Computed values

hexagonal Ni<sub>5</sub>In in P6/mmm was studied in PBEsol+DMFT at 600 K with a fixed double counting, where its magnetic ions' share of the states at the poorer edge of the gap by DMFT, taken as 0 if there is no gap or a wide band sets it equals 0.00 % and its electronic heat capacity coefficient by DMFT equals 49.8 mJ/(mol K²).
Within PBEsol+DMFT at 600 K with a fixed double counting, hexagonal Sc<sub>2</sub>Fe<sub>3</sub>Si in P6<sub>3</sub>/mmc is found to have a magnetic ions' share of the states at the poorer edge of the gap by DMFT, taken as 0 if there is no gap or a wide band sets it of 0.00 % and an electronic heat capacity coefficient by DMFT of 117.6 mJ/(mol K²).
monoclinic Sc<sub>2</sub>Zr<sub>2</sub>Co<sub>2</sub>In<sub>5</sub> in P2/m was studied in PBEsol+DMFT at 600 K with a fixed double counting, where its magnetic ions' share of the states at the poorer edge of the gap by DMFT, taken as 0 if there is no gap or a wide band sets it equals 0.00 % and its electronic heat capacity coefficient by DMFT equals 18.3 mJ/(mol K²).
cubic LiNbFeAl in F-43m (double counting: fixed, bands: r2scan, kelvin: 600) was studied in r²SCAN+DMFT at 600 K with a fixed double counting, where its magnetic ions' share of the states at the poorer edge of the gap by DMFT, taken as 0 if there is no gap or a wide band sets it equals 0.00 % and its electronic heat capacity coefficient by DMFT equals 13.2 mJ/(mol K²).
Within PBEsol+DMFT at 600 K with a fixed double counting, orthorhombic ScFe<sub>4</sub>Si<sub>2</sub> in Pnnm is found to have a magnetic ions' share of the states at the poorer edge of the gap by DMFT, taken as 0 if there is no gap or a wide band sets it of 0.00 % and an electronic heat capacity coefficient by DMFT of 90.3 mJ/(mol K²).
Within PBEsol+DMFT at 600 K with a fixed double counting, orthorhombic Ni<sub>3</sub>Cu<sub>13</sub> in Amm2 is found to have a magnetic ions' share of the states at the poorer edge of the gap by DMFT, taken as 0 if there is no gap or a wide band sets it of 0.00 % and an electronic heat capacity coefficient by DMFT of 23.4 mJ/(mol K²).
cubic Ti<sub>3</sub>VFe<sub>2</sub>C in Fd-3m (double counting: fixed, bands: pbesol, kelvin: 600) was studied in PBEsol+DMFT at 600 K with a fixed double counting, where its magnetic ions' share of the states at the poorer edge of the gap by DMFT, taken as 0 if there is no gap or a wide band sets it equals 0.00 % and its electronic heat capacity coefficient by DMFT equals 21.7 mJ/(mol K²).
Within PBEsol+DMFT at 600 K with a fixed double counting, rhombohedral Zr<sub>2</sub>Ti<sub>6</sub>CrMn<sub>6</sub>Fe<sub>9</sub> in R-3m (double counting: fixed, bands: pbesol, kelvin: 600) is found to have a magnetic ions' share of the states at the poorer edge of the gap by DMFT, taken as 0 if there is no gap or a wide band sets it of 0.00 % and an electronic heat capacity coefficient by DMFT of 211 mJ/(mol K²).